Within DFT-r2SCAN, Al_Fe (next to 8 Co and 6 Fe) in Fe₆Co₅Pt (space group #164) (sublattice concentration 1/18) is found to have a density of states within about 0.4 eV of the Fermi level of 0.572 states/eV per atom, a spin polarisation near the Fermi level of -52.86 %, a net spin moment of the cell of 80.88 μB and a largest spin moment on one atom of 3.191 μB. CaNiAsN (space group #129) was studied in DFT-r2SCAN, where its plasma frequency equals 3.01 eV, its rms Fermi velocity equals 4.42 ×10⁵ m/s, its resistivity times mean free path equals 25.9 ×10⁻¹⁶ Ω m², its lowest plasma frequency equals 0.63 eV, its highest plasma frequency equals 3.66 eV and its resistivity times mean free path along best axis equals 17.6 ×10⁻¹⁶ Ω m². Within r2SCAN+rVV10, KPb2Cl5 (space group P21/c) is found to have a mean phonon frequency (K) of 102 cm-1, a mean phonon frequency (Pb) of 62 cm-1 and a mean phonon frequency (Cl) of 139 cm-1. Negative charge carriers (e⁻) in Pd₃V₂S₈ (space group #164) was studied in r2SCAN + spin-orbit coupling (remark: The undoped crystal's own electrons and holes change the coefficient by 10 μV/K or more up to 10¹⁸ per cm³ at 900 K, and the second set's often at heavier doping and lower temperature too. Those values hang on the gap, and on giving electrons and holes the same relaxation time. r2SCAN usually makes a gap too narrow. HSE06 gives these bands a gap of 1.71 eV), where its highest power factor over relaxation time (300 K) equals 8.5 ×10¹⁰ W/(m K² s), its highest power factor over relaxation time (600 K) equals 18 ×10¹⁰ W/(m K² s) and its highest power factor over relaxation time (900 K) equals 26 ×10¹⁰ W/(m K² s). SrPbI₄ (space group #10) was studied in r2SCAN+rVV10, where its mean Bader basin volume (Sr) equals 20.4 Å³, its mean Bader basin volume (Pb) equals 27.0 Å³ and its mean Bader basin volume (I) equals 53.2 Å³. Within r2SCAN+rVV10, a chemically disordered alloy of Ba₁.₄₇₆Ca₁.₅₂₄SnO (space group #221) is found to have a mixing energy of 68.5 meV/atom, an interaction parameter of 0.457 eV per shared site, a density of 4.87 g/cm³ and a volume above Vegard's law of 1.8 %. Cs₃Sc₂Cl₉ (space group #167) (evaluated at temperature T = 300 K) was studied in r2SCAN+rVV10, where its frequency below which heat is carried in 100 nm grains (50%) equals 34 cm-1 and its frequency below which heat is carried in 100 nm grains (90%) equals 250 cm-1. Al₄SnTe₇ (space group #31) was studied in r2SCAN+rVV10, where its bulk modulus equals 21 GPa. Within DFT-r2SCAN, Y₃PdPt₈ (space group #160) is found to have an absorption of a small sphere in water (400 to 700 nm) of 14 μm²/μm³ and an absorption of a small sphere in water (700 to 1350 nm) of 5.0 μm²/μm³. Within DFT-r2SCAN, Sc on Si(111) is found to have an interface energy of -1.19 J/m². half-Heusler TiNiGe ([111] axis strained uniaxially by +2.4%) was studied in DFT-HSE06, where its electron effective mass equals 0.64 electron masses. O_S in rock salt CaS (space group #225) (growth conditions giving the lowest defect formation energy) was studied in r2SCAN with HSE06 band edges, where its formation energy with Fermi level in mid gap equals 1.14 eV. RbNiO₂ (space group #2) was studied in DFT-r2SCAN, where its bulk modulus equals 56 GPa. Holes in NbOI3 (space group C2) was studied in HSE06 + spin-orbit coupling, where its Seebeck coefficient at 900 K (doping 1e+18 per cm³) equals 692 μV/K, its Seebeck coefficient at 900 K (doping 1e+19 per cm³) equals 496 μV/K, its Seebeck coefficient at 900 K (doping 1e+20 per cm³) equals 298 μV/K and its Seebeck coefficient at 900 K (doping 1e+21 per cm³) equals 106 μV/K. Within DFT-r2SCAN, YMnRu (space group #74) is found to have a calculated band gap of 0.00 eV. WMnO₄ (space group #65) was studied in PET-OMat-S (machine-learned potential) (remark: doubtful: it relaxed to a cell whose proportions differ from the given one's by over 8%), where its highest zone-centre vibration of the computed cell equals 780.7 cm⁻¹. Within DFT-r2SCAN, FeCoNi3 (space group Cmcm) is found to have a field gradient Vzz (Fe) of 1.38 ×10²¹ V/m², a field gradient's asymmetry (Fe) of 0.67, a field gradient Vzz (Co) of -1.55 ×10²¹ V/m², a field gradient's asymmetry (Co) of 0.58, a quadrupole coupling size (Co) of 15.8 MHz and a highest NQR line (Co) of 3.26 MHz. Within r2SCAN shifted to the HSE06 gap, Ba2InNpO6 (space group Fm-3m) is found to have an onset of direct absorption at 10 per μm of 5.37 eV, a direct absorption at 589 nm of 0.00 per μm and an efficiency of an ideal solar cell 0.5 μm thick by direct absorption of 1.9 %. Within r2SCAN+rVV10, the (102̄) surface of BaP₂ (space group #14) is found to have a surface energy of 0.74 J/m². La₈As₄Se₃S (space group #166) was studied in r2SCAN+rVV10, where its permittivity at 633 nm (ε1) equals 5.5 and its permittivity at 633 nm (ε2) equals 1.2. Within HSE06 + spin-orbit coupling, AlSnSe (space group #166) is found to have a undoped Seebeck coefficient with scattering by density of states (600 K) of 48 μV/K and a undoped Seebeck coefficient with scattering by density of states (900 K) of 46 μV/K. Within r2SCAN+U, Co₂AlO₄ (space group #74) (evaluated at temperature T = 600 K) is found to have a median free path (heat carriers) of 48 nm, a median speed (heat carriers) of 4.3 km/s and a median lifetime (heat carriers) of 10 ps. Within r2SCAN+rVV10, ordered Ba₀.₂₅Sr₀.₇₅O₂ (space group #65) is found to have a volume of 14.4 Å³ per atom. Cd₄HgS₄Se (space group #160) was studied in DFT-r2SCAN, where its formation energy equals -0.69 eV per atom.